Calculated properties

When Cr on Cd's site in wurtzite CdTe (P63mc) (in the growth that favours it most) is calculated with r²SCAN+rVV10 with HSE06 band edges, the energy of formation for net charge +2 with the electron chemical potential at the VBM is 0.73 eV, the energy of formation for net charge +1 with the electron chemical potential at the VBM is 0.52 eV, the energy of formation for net charge 0 with the electron chemical potential at the VBM is 0.87 eV and the energy of formation for net charge -1 with the electron chemical potential at the VBM is 2.14 eV.

When SnGeI4 (P2/m) is calculated with r²SCAN+rVV10, the nearest-neighbour bond length d(Ge–I) is 3.02 Å and the nearest-neighbour bond length d(Sn–I) is 3.16 Å.

When AuCa2 (I4/mmm) is calculated with SevenNet-0 (machine-learned potential), the formation energy from the elements is -0.58 eV per atom.

When Pd8Te (I4/mmm) is calculated with r2SCAN, the shear modulus is 30 GPa and the E is 84 GPa.